Calculated properties

N12 predicts that MgHg2Se3 (space group Cm, no. 8) has a unit-cell volume (Z = 4) of 677.1 Å³.
PET-MAD-S 1.6 (machine-learned potential) gives SrMgO4 (space group C2, no. 5) a unit-cell volume (12 atoms) of 146.7 Å³.
revPBE gives AgBiP2Se6 (space group R-3, no. 148) (remark: it relaxed far from the starting structure) a unit-cell volume (hexagonal axes, 60 atoms) of 2349 Å³ and a volume per atom of 39.15 Å³.
SevenNet-l3i5 (machine-learned potential) predicts that Ni7Ge (space group P-6m2, no. 187) has a unit-cell volume of 88.95 Å³ and a number of formula units Z of 1.
GGA-PBE predicts that Ba3SrO4 (space group Pm-3m, no. 221) has a unit-cell volume of 166.8 Å³ and a number of atoms in the cell of 8.
LDA gives Sn3Si5 (space group Cm, no. 8) a unit-cell volume of 385.1 Å³, a number of formula units Z of 2 and a volume per atom of 24.07 Å³.
GGA-PBE predicts that Y4Bi2NbSbO14 (space group C2/m) has a unit-cell volume (44 atoms) of 621.5 Å³.
MACE-MPA-0+D3(BJ) (machine-learned potential) gives BaAl2PbO6 (space group R-3, no. 148) a unit-cell volume (hexagonal axes, 30 atoms) of 454.0 Å³.
r²SCAN gives Rh2PtNiAl4 (space group R-3m, no. 166) a unit-cell volume (hexagonal axes) of 316.8 Å³ and a number of atoms in the cell of 24.
r²SCAN predicts that Li3In4N4 (space group R3m, no. 160) has a unit-cell volume (hexagonal axes, 66 atoms) of 905.5 Å³ and a volume per atom of 13.72 Å³.
r2SCAN+rVV10 predicts that TaMnCoAl (space group F-43m) has a unit-cell volume of 203.7 Å³ and a number of atoms in the cell of 16.
LDA predicts that TaNbCSi (space group R3m, no. 160) has a unit-cell volume (hexagonal axes) of 163.8 Å³ and a number of formula units Z of 3.
r²SCAN gives Cu2TiGa (space group Fm-3m, no. 225) a unit-cell volume (Z = 4) of 212.0 Å³ and a volume per atom of 13.25 Å³.
SevenNet-0 (machine-learned potential) gives fluorite-type CoSi2 (space group Fm-3m) a unit-cell volume of 154.2 Å³, a number of atoms in the cell of 12 and a volume per atom of 12.85 Å³.
r²SCAN predicts that Sm2BiO2 (space group I4/mmm, no. 139) has a unit-cell volume of 214.9 Å³, a number of formula units Z of 2 and a volume per atom of 21.49 Å³.
GGA-PBEsol predicts that AuIrS2 (space group R-3m, no. 166) has a unit-cell volume (hexagonal axes, 12 atoms) of 226.6 Å³.
r²SCAN gives Ba2Ir4Si5 (space group Cmcm) a unit-cell volume (44 atoms) of 836.9 Å³.
r2SCAN+rVV10 gives In2SbTe (space group P4/mmm, no. 123) a unit-cell volume of 114.0 Å³ and a number of atoms in the cell of 4.
r2SCAN+D3(BJ) predicts that w-AlN has a unit-cell volume of 41.15 Å³ and a number of formula units Z of 2.
HSE06 predicts that CaW2O6 (space group Pnma, no. 62) has a unit-cell volume of 460.1 Å³ and a number of atoms in the cell of 36.
LAK predicts that rock salt CaSe has a unit-cell volume of 214.4 Å³, a number of atoms in the cell of 8 and a volume per atom of 26.81 Å³.
r²SCAN gives Cs2KRuO4 (space group I-4, no. 82) a unit-cell volume (Z = 2) of 355.2 Å³.
r²SCAN predicts that TlTiS2 (space group P63/mmc, no. 194) has a unit-cell volume (Z = 2) of 171.4 Å³.
r²SCAN predicts that ScTi4N5 (space group R-3m) has a unit-cell volume (hexagonal axes, Z = 3) of 294.0 Å³.